Computed values

Formula, Space group, Method, Result
AlGaIn2O6, Cm, DFT-LDA, unit cell volume 228.7 Å³; number of formula units Z 2
Pt2BaP3, P2_1/c, DFT (r2SCAN), unit cell volume (24 atoms) 543.6 Å³
GaInPAs, Pmc2_1, DFT (PBEsol), unit cell volume 191.4 Å³; number of atoms in the cell 8
ZrTiY, P3m1, DFT-LDA, unit cell volume (Z = 1) 65.11 Å³
WNbSi4, Cmmm, SevenNet-0 (machine-learned potential), unit cell volume 173.2 Å³; number of formula units Z 2; volume per atom 14.43 Å³
Cu3CaO4, Cmmm, DFT (r2SCAN), unit cell volume 192.0 Å³; number of formula units Z 2
Si39P2Se40S39, P1, vdW-DF3-opt2, unit cell volume 2939 Å³; number of atoms in the cell 120
Sn2AuCuCa, P2/c, DFT (PBEsol), unit cell volume 447.2 Å³; number of formula units Z 4
KNO2, Imm2, hybrid DFT (HSE06), unit cell volume (8 atoms) 152.0 Å³
BiLa3O3, P4_2/mnm, r2SCAN+rVV10, unit cell volume (Z = 4) 626.6 Å³
Zr5Ge4, P4_12_12, DFT (r2SCAN), unit cell volume (36 atoms) 695.5 Å³
MgZn3Te4, Amm2, WC, unit cell volume 480.0 Å³; number of formula units Z 2